Compound, Symmetry, Theory, Long-wavelength refractive index from DMFT
LaCrTeO₆, "P3̄1c, #163", "r2SCAN+DMFT at 600 K with no U on the anions, paramagnetic, at long wavelengths", 2.078